First-principles data

Crystal; Space group; Functional; Remark; Result
MgZr(BO₃)₂; R-3; HSE06; -; unit cell volume (hexagonal axes, 30 atoms) 296.7 Å³
RuCo2NiAl4; P4/mmm; r2SCAN; doubtful; unit cell volume (8 atoms) 96.27 Å³
Mg₄SiS₆; Cc; HSE06; -; "unit cell volume 952.2 Å³; number of atoms in the cell 44; volume per atom 21.64 Å³"
SrCuBi; P-6m2; PET-OMat-S (machine-learned potential); -; "unit cell volume (Z = 1) 85.40 Å³; volume per atom 28.47 Å³"
HfSi₂C₃; P3m1; PET-OMat-S (machine-learned potential); -; unit cell volume (6 atoms) 74.12 Å³
wurtzite HgS; P63mc; PBE+D3(BJ); -; "unit cell volume 104.4 Å³; number of atoms in the cell 4"
calcium nitride fluoride; Fd-3m; r2SCAN; -; "unit cell volume 979.2 Å³; number of atoms in the cell 64"
BaIrRhC₂; I-4m2; LAK; -; "unit cell volume 166.9 Å³; number of formula units Z 2"